Calculated properties

## zinc indium telluride (I4̄)
SevenNet-l3i5 (machine-learned potential) results
unit-cell volume: 490.7 Å³
number of atoms in the cell: 14

## ScCaB₃O₇ (P2₁)
DFT-r2SCAN results
unit cell volume (24 atoms): 210.2 Å³
volume per atom: 8.760 Å³